DFT results

crystal & symmetry & theory & electron density-of-states effective mass [m₀] & effective density of states in the conduction band at 300 K [per cm³] & gap to the next-higher conduction band [eV] & m_h* [m₀] & density of states effective mass of holes [m₀] & N_V (300 K) [per cm³] \\
\hline
triclinic C₆H₉IS₃ & P-1, No. 2 & r2SCAN+rVV10 & 5.3 & 3e+20 & 0.02 & 12 & 13 & 1.2e+21 \\
monoclinic C₁₁H₂₁N₂O₅P & P2₁, No. 4 & r2SCAN+rVV10 & 13 & 1.2e+21 & 0.00 & 23 & 12 & 9.9e+20 \\